Simulation summary

| formula | symmetry | method | result |
|---|---|---|---|
| ordered Cs$_{0.5}$Rb$_{0.125}$K$_{0.375}$F | R-3m, #166 | r²SCAN | hole effective mass in the ab plane 5.0 m_e; m$_{h}$* along c 5.2 m_e |
| Sr2N2Cl | C2/c | r²SCAN | hole mass along the b-axis 1.9 m_e; valence-band hole effective mass at an angle of 7° to the reciprocal axis a* 6.7 m_e; valence-band hole effective mass at an angle of 7° to c 13 m_e |
| RbAgThSe$_{3}$ | Cmcm, #63 | r²SCAN+rVV10 | effective hole mass parallel to a 0.43 m_e; m$_{h}$* along c 1.6 m_e; hole mass along the b-axis 11 m_e |
| PdPtS$_{2}$ | Pmmm, #47 | r²SCAN | m$_{h}$* along c 0.37 m_e; hole mass along the b-axis 0.80 m_e; effective hole mass parallel to a 1.8 m_e |
| C$_{16}$H$_{14}$N$_{2}$O$_{3}$S | P-1, #2 | r²SCAN+rVV10 | hole mass along the b-axis 4.3 m_e |
| Sr$_{4}$GeTe$_{5}$ | I4, #79 | r²SCAN+rVV10 | hole effective mass in the ab plane 1.1 m_e; m$_{h}$* along c 0.77 m_e |
| Na$_{3}$Ag$_{3}$W$_{2}$O$_{6}$F$_{6}$ | R-3, #148 | r²SCAN | hole effective mass in the ab plane 4.4 m_e |
| Ag2ScInSe4 | I-4 | r²SCAN+rVV10 | hole effective mass in the ab plane 3.6 m_e; m$_{h}$* along c 2.6 m_e |
| Ag$_{2}$RuO$_{2}$F$_{4}$ | C2/m, #12 | r²SCAN+rVV10 | valence-band hole effective mass at an angle of 7° to c 1.3 m_e; hole mass along the b-axis 3.3 m_e; valence-band hole effective mass at an angle of 7° to the reciprocal axis a* 12 m_e |
| C$_{6}$H$_{6}$N$_{4}$S$_{2}$ | P2$_{1}$/c, #14 | r²SCAN+rVV10 | effective hole mass parallel to a 2.8 m_e; hole mass along the b-axis 4.7 m_e; effective hole mass along the ab-plane normal 4.8 m_e |
| C$_{22}$H$_{28}$Cl$_{6}$O$_{9}$ | R3m, #160 | r²SCAN+rVV10 | hole effective mass in the ab plane 13 m_e; m$_{h}$* along c 17 m_e |
| C$_{10}$H$_{10}$ClFN$_{2}$OS | P-1, #2 | r²SCAN+rVV10 | m$_{h}$* (2° from a) 13 m_e; m*$_{h}$ (3° off [01−1]) 41 m_e |
| Cs$_{3}$LaBi$_{2}$O$_{6}$ | P-3m1, #164 | r²SCAN+rVV10 | hole effective mass in the ab plane 2.5 m_e; m$_{h}$* along c 1.7 m_e |
| CoMn$_{2}$Fe$_{3}$(PO$_{4}$)$_{6}$ | P1, #1 | r²SCAN+U | m*$_{h}$ (15° off [1−11]) 2.9 m_e; m*$_{h}$ (19° off [011]) 6.4 m_e; m*$_{h}$ (9° off [110]) 8.8 m_e |
| Na4MoO2N2 | P-1 | r²SCAN | m*$_{h}$ (3° off [1−10]) 2.6 m_e; m*$_{h}$ (10° off [110]) 16 m_e |
| Rb2YGaSi4O12 | C2/c | r²SCAN | hole mass along the b-axis 6.2 m_e; m$_{h}$* along c 37 m_e |
| NaPtPaS$_{3}$ | Cmcm, #63 | r²SCAN | effective hole mass parallel to a 0.57 m_e; m$_{h}$* along c 3.8 m_e |
| Rb$_{2}$Ag$_{2}$GeSe$_{4}$ | Fddd, #70 | r²SCAN+rVV10 | m$_{h}$* along c 0.62 m_e; hole mass along the b-axis 1.8 m_e; effective hole mass parallel to a 7.1 m_e |
| SrPtUO6 | P-31c | r²SCAN | hole effective mass in the ab plane 2.0 m_e; m$_{h}$* along c 2.2 m_e |
| MgCrO(PO$_{4}$) | C2/c, #15 | r²SCAN+U | valence-band hole effective mass at an angle of 2° to c 1.8 m_e |
| C$_{8}$H$_{12}$O$_{2}$S | P2$_{1}$, #4 | r²SCAN+rVV10 | hole mass along the b-axis 16 m_e; effective hole mass parallel to a 39 m_e |
| double perovskite Sr$_{2}$YSbO$_{6}$ | - | r²SCAN | valence-band hole effective mass at an angle of 16° to c 7.0 m_e; valence-band hole effective mass at an angle of 16° to the reciprocal axis a* 8.1 m_e; hole mass along the b-axis 8.2 m_e |
| Ba$_{4}$P$_{2}$O | I4/mmm, #139 | r²SCAN+rVV10 | hole effective mass in the ab plane 0.42 m_e; m$_{h}$* along c 1.5 m_e |
| ordered Cs$_{0.5}$Rb$_{0.5}$CuS | P2$_{1}$/m, #11 | r²SCAN+rVV10 | hole mass along the b-axis 0.24 m_e; m$_{h}$* along c 11 m_e |
| Pm(SeO$_{3}$)F | P2$_{1}$/m, #11 | r²SCAN | effective hole mass parallel to a 0.99 m_e; effective hole mass along the ab-plane normal 3.7 m_e; hole mass along the b-axis 11 m_e |